## CuK2P (Cmcm), temperature: 300, doping: 20
r²SCAN results
p-type Fermi surface complexity factor N_v*K* at 10²⁰ cm⁻³ and 300 K: 1.0
p-type PF_max (300 K, τ = 10 fs): 8.9 μW/(cm K²)
maximum p-type power factor along the best axis at 300 K (τ = 10 fs): 18.9 μW/(cm K²)
ratio of the maximum p-type power factor along the best axis to the worst-axis power factor at the same carrier concentration and 300 K: 106.9

## MnO6Si2Sr (C2/c), double counting: following, kelvin: 600
PBEsol+DMFT at 600 K results
DMFT magnetic-ion character of the band-edge states (lesser of the two edge values, 0 if there is no gap or a broad band defines it): 0.0 %
average long-lived magnetic moment of the Mn atoms from DMFT: 4.9 μB

## NbO4Sb (C2/c)
HSE results
magnetic moment: 0.00 μB/atom

## w-AlN, (0001) plane strained biaxially by -1%
HSE06@PBE results
calculated E_g^dir: 5.745 eV
experiment: unstrained AlN (adamantine, P63mc): band gap 6.2 eV (300 K)

## F2HNa (R-3m)
GGA-PBE results
ρ: 2.06 g/cc
energy above the convex hull of competing phases: -53 meV atom⁻¹
E_coh per atom: 3.67 eV per atom
experiment: density 2.14 g/cm³

## AuBr3Cs (I4/mmm), in the CsAuI3 lattice
revPBE+D3(BJ) results
orientationally averaged effective hole mass (harmonic average): 0.467 m_e

## ClO4Ta (P21/m)
r²SCAN+rVV10 results
enthalpy of formation: -1.65 eV per atom

## 1T-SSeSn, free-standing 2D crystal, 4 layers thick
LDA results
cleavage energy: 0.20 J/m2